First-principles data

Q: What does PET-MAD-S 1.6+D3(BJ) (machine-learned potential) give for Cd5HgSe2Te4 (space group C2, monoclinic)?
A: The cell volume (Z = 2) is 780.3 Å³.

Q: What does r2SCAN+D3(BJ) give for InSbTe2 (space group P4/mmm, tetragonal)?
A: The volume of the unit cell (4 atoms) is 120.4 Å³.

Task: estimate the r2SCAN+rVV10+SOC result for GeO (germanium monoxide) (space group P63mc, hexagonal).
Answer: unit cell volume 126.0 Å³ and number of formula units Z 4

Task: estimate the PBEsol result for AgCl3Sn (space group R-3, rhombohedral).
Answer: unit cell volume (hexagonal axes, 30 atoms) 791.0 Å³

Task: estimate the PBEsol result for Bi2Mo2O7 (space group Fd-3m, cubic).
Answer: volume of the unit cell (88 atoms) 1139 Å³

Task: estimate the r2SCAN+SOC result for C4MoNb2W (space group Cm, monoclinic).
Answer: volume of the conventional unit cell 175.4 Å³ and number of formula units Z 2

Task: estimate the r2SCAN result for N3Sc2Y (space group P-3m1, trigonal).
Answer: unit cell volume 74.70 Å³, number of formula units Z 1 and volume per atom 12.45 Å³

Q: What does r2SCAN give for tetragonal perovskite RbTaO3 (space group P4mm)?
A: The unit cell volume (5 atoms) is 66.45 Å³.

Task: estimate the PBEsol+SOC result for AgAsCl6Fr2 (space group Fm-3m, cubic).
Answer: conventional cell volume (40 atoms) 1106 Å³

Task: estimate the SevenNet-l3i5 (machine-learned potential) result for Mg3Pd2Pt (space group P4/mmm, tetragonal).
Answer: unit-cell volume 96.31 Å³ and number of formula units Z 1

Q: What does PBEsol give for GeO8Si2Zr (space group C2/m, monoclinic)?
A: The cell volume V (24 atoms) is 226.1 Å³.

Task: estimate the vdW-DF3-opt2 result for CaLa2Se3 (space group P-3m1, trigonal).
Answer: unit cell volume (6 atoms) 163.1 Å³ and volume per atom 27.19 Å³

Task: estimate the PBEsol result for Cu3Ir (space group Pm-3m).
Answer: volume of the conventional unit cell (Z = 1) 48.46 Å³

Task: estimate the PBEsol result for KVO2 (space group I-42d).
Answer: conventional cell volume 243.2 Å³ and number of formula units Z 4

Q: What does r2SCAN give for Fe2O3 (ferric oxide) (space group Cm, monoclinic)?
A: The unit cell volume (40 atoms) is 437.2 Å³.

Q: What does r2SCAN+D3(BJ)-ATM+SOC give for Se6Sn2Zr (space group C2/m, monoclinic)?
A: The cell volume V is 477.8 Å³, the number of atoms in the cell is 18 and the volume per atom is 26.55 Å³.